CoPd2NiSi4 in Pm, No. 6 by r²SCAN → volume of the conventional unit cell (8 atoms) 106.2 Å³
MgCdSSe in P63mc by r²SCAN → volume of the conventional unit cell 205.8 Å³, number of formula units Z 2, volume per atom 25.73 Å³
MnPtGa in P-62m by r²SCAN → volume of the conventional unit cell 136.2 Å³, number of atoms in the cell 9
CdCoO2 in P4/mmm, No. 123 by GGA-PBEsol → volume of the conventional unit cell 45.36 Å³, number of atoms in the cell 4, volume per atom 11.34 Å³
PaPtSi in P63/mmc by r²SCAN → volume of the conventional unit cell (6 atoms) 118.6 Å³
SrAsP2 in Cm by MACE-MPA-0 (machine-learned potential) → volume of the conventional unit cell (16 atoms) 377.0 Å³, volume per atom 23.56 Å³
LiBC in P-6m2, No. 187 by r²SCAN → volume of the conventional unit cell (Z = 1) 23.02 Å³
Pb2Cd4Se3Te3 in Cm, No. 8 by r²SCAN → volume of the conventional unit cell 802.3 Å³, number of formula units Z 2
α-CsPbCl3 by PET-OMat-S (machine-learned potential) → volume of the conventional unit cell 188.6 Å³, number of atoms in the cell 5
Ti2Bi5Se12 in C2/m, No. 12 by HSE → volume of the conventional unit cell 1040 Å³, number of formula units Z 2, volume per atom 27.36 Å³
Ag2CdGeS2Te2 in Fmm2, No. 42 by HSE → volume of the conventional unit cell (32 atoms) 882.8 Å³
hcp Nb by SevenNet-0 (machine-learned potential) → volume of the conventional unit cell 37.95 Å³, number of atoms in the cell 2, volume per atom 18.97 Å³
Hf6W3Pd2Au in Cmmm, No. 65 by GGA-PBEsol → volume of the conventional unit cell (24 atoms) 431.4 Å³
Rh2SiAs in Pmn2_1, No. 31 by r²SCAN → volume of the conventional unit cell 117.6 Å³, number of atoms in the cell 8
RhZnGa2 in Cmcm by r²SCAN → volume of the conventional unit cell 239.7 Å³, number of formula units Z 4
Cs2HfCl6 in Fm-3m, No. 225 by PET-OMat-S+D3(BJ) (machine-learned potential) → volume of the conventional unit cell 1130 Å³, number of formula units Z 4, volume per atom 31.40 Å³
K6S2Se in I4/mmm by PET-OMat-S (machine-learned potential) → volume of the conventional unit cell (18 atoms) 649.1 Å³
CdHgZnS3 in P3m1, No. 156 by MACE-MPA-0 (machine-learned potential) → volume of the conventional unit cell (6 atoms) 146.8 Å³, volume per atom 24.47 Å³
Ti5C2N3 in Immm by HSE → volume of the conventional unit cell (20 atoms) 191.3 Å³, volume per atom 9.566 Å³
SnF2 in Fm-3m, No. 225 by MACE-MPA-0 (machine-learned potential) → volume of the conventional unit cell 207.0 Å³, number of formula units Z 4
Fe3Pt2Ni in P4/mmm by optPBE-vdW → volume of the conventional unit cell (Z = 1) 79.76 Å³
Ag2LiSbTe4 in I-42m, No. 121 by GGA-PBEsol → volume of the conventional unit cell 514.6 Å³, number of formula units Z 2, volume per atom 32.16 Å³
Zn3S2Se in I-4m2, No. 119 by WC → volume of the conventional unit cell 242.1 Å³, number of atoms in the cell 12
MgHg4SeTe4 in Imm2 by r²SCAN → volume of the conventional unit cell 679.7 Å³, number of atoms in the cell 20